| Compound | Space group | System | Theory | Result |
|---|---|---|---|---|
| V2OF5 | P1, triclinic | for T = 300 K | r2SCAN+U | median free path (heat carriers) 15 nm; median speed (heat carriers) 3.1 km/s; median lifetime (heat carriers) 4.4 ps |
| In3Al3N2As4 | P3m1, trigonal | Ge_As (site 3 of 4), substituted fraction x = 1/12 | DFT-r2SCAN | lattice constant a 3.887 Å; lattice constant c 19.27 Å; mean distance from the doped site to its 4 nearest neighbours 2.430 Å; change in volume per atom 0.029 % |
| PbHgTe2 | Pmn21, orthorhombic | at 1 gigapascals | OFR2 | volume 30.8 Å³ per atom |
| Ag2SiTe3 | P21/c, monoclinic | - | r2SCAN+rVV10 | electron effective mass 0.55 electron masses |